Ni2FeSe4 (I-42m); r²SCAN; volume of the conventional unit cell (Z = 2): 309.1 Å³
SiSn (F-43m); GGA-PBE; volume of the unit cell: 224.9 Å³; number of formula units Z: 4
CaSe2 (Pa-3); r²SCAN; volume of the conventional unit cell (Z = 4): 340.3 Å³
Mo2STe3 (Pmn21); r2SCAN+rVV10+SOC; cell volume (12 atoms): 286.4 Å³
Y3NbO7 (Cmcm); PET-OMAD-S (machine-learned potential); cell volume: 563.2 Å³; number of atoms in the cell: 44; volume per atom: 12.80 Å³
CdInAlO4 (R3m); GGA-PBE; volume of the conventional unit cell (hexagonal axes): 265.5 Å³; number of atoms in the cell: 21
HgPF6Br (P1); rVV10; volume of the conventional unit cell (9 atoms): 144.4 Å³; volume per atom: 16.05 Å³
CsBSe2 (Cmce); r2SCAN+rVV10; unit cell volume (32 atoms): 1029 Å³
PdAg2 (C2/m); r²SCAN; volume of the unit cell (12 atoms): 196.8 Å³
InGaAl2O6 (Cm); MACE-MPA-0+D3(BJ) (machine-learned potential); conventional cell volume (20 atoms): 217.8 Å³; volume per atom: 10.89 Å³
La2AsTe (Cmme); GGA-PBEsol; cell volume V (Z = 8): 978.8 Å³
TlAu3Se2 (P21/m); r2SCAN+rVV10; volume of the conventional unit cell (Z = 2): 311.0 Å³